Simulation summary

crystal & space group & system & method & relative coherence contribution to the lattice thermal conductivity at 300 K (BTE, machine-learned potential) [%] & four-phonon scattering fraction for heat-carrying phonons at 300 K (BTE, MLIP) [%] & thermal-conductivity-weighted median phonon mean free path at 300 K from the BTE with a machine-learning interatomic potential [nm] & BTE-calculated a-axis lattice thermal conductivity κ$_{L}$ at T = 300 K using a machine learning potential (MLP) [W/(m K)] & κ$_{L}$ along b at 300 K (BTE, MLIP) [W/(m K)] & κ$_{L}$,c(300 K) from MLIP + phonon BTE [W/(m K)] \\
\hline
Cu3ScSe3 & P-31m & temperature: 300 & Boltzmann equation in PET-MAD, on a structure that the potential relaxed and DFT didn't & 18.83 & 17.7 & 25.4 & 1.16 & 1.16 & 1.60 \\
titanium(IV) carbonate & Pa$\bar{3}$ & temperature: 300 & Boltzmann equation in PET-MAD, on a structure that the potential relaxed and DFT didn't & 42.00 & 24.0 & 3.4 & 1.45 & 1.45 & 1.45 \\